r²SCAN predicts that Al5CuSe8 (space group F-43m) has an average vibrational frequency of the copper atoms of 127 1/cm, an average vibrational frequency of the aluminum atoms of 267 1/cm and an average vibrational frequency of the selenium atoms of 159 1/cm.

r²SCAN gives CaO (space group P6_3/mmc) an average vibrational frequency of the calcium atoms of 241 1/cm and an average vibrational frequency of the oxygen atoms of 348 1/cm.

r²SCAN predicts that Ba2Y2O5 (space group C2/m) has an average vibrational frequency of the barium atoms of 111 1/cm, an average vibrational frequency of the yttrium atoms of 190 1/cm and an average vibrational frequency of the oxygen atoms of 336 1/cm.

r²SCAN+rVV10 predicts that CaTl2O2 (space group R-3m) has an average vibrational frequency of the thallium atoms of 67 1/cm, an average vibrational frequency of the calcium atoms of 233 1/cm and an average vibrational frequency of the oxygen atoms of 305 1/cm.

r²SCAN gives BiLu3O3 (space group C2/m) an average vibrational frequency of the lutetium atoms of 117 1/cm, an average vibrational frequency of the bismuth atoms of 85 1/cm and an average vibrational frequency of the oxygen atoms of 393 1/cm.

r²SCAN+U gives CrK3O4 (space group Fmm2) an average vibrational frequency of the potassium atoms of 132 1/cm, an average vibrational frequency of the chromium atoms of 381 1/cm and an average vibrational frequency of the oxygen atoms of 384 1/cm.

r²SCAN+rVV10 gives AgIn2AsTe2 (space group I-4m2) a ⟨ωph⟩ of 116 1/cm, a first-moment Debye temperature of 223 K, a maximum phonon gap of 16 1/cm, an E_ZPE of 21.6 meV/atom and a specific heat capacity at constant volume cV (T = 298 K) of 0.217 J g⁻¹ K⁻¹.

r²SCAN predicts that CaIrB2O6 (space group R-3) has an average vibrational frequency of the calcium atoms of 215 1/cm, an average vibrational frequency of the iridium atoms of 195 1/cm, an average vibrational frequency of the boron atoms of 871 1/cm and an average vibrational frequency of the oxygen atoms of 516 1/cm.